Calculated properties

Crystal; Space group; Case; Method; Result
Co2SrGe2; Fmmm; -; DFT-r2SCAN; "unit-cell edge length a 5.639 Å; unit-cell parameter b 5.641 Å; c 10.98 Å; crystallographic density Dx 6.672 g cm⁻³; avg. NN distance rNN 2.497 Å; average distance from Sr to its 16 nearest neighbors 3.310 Å"
In2CuNi2; P-3m1; Mn replacing Cu (Mn_Cu), 1 out of 6; DFT-PBEsol; "unit-cell edge length a 4.126 Å; c 5.285 Å; ⟨d⟩ from the doped site to its 6 NNs 2.485 Å; ΔV/V (per-atom volumes) 0.377 %"